TiPdAg (I4mm) was studied in DFT (r2SCAN), where its formation energy from the elements equals -0.3 eV/atom.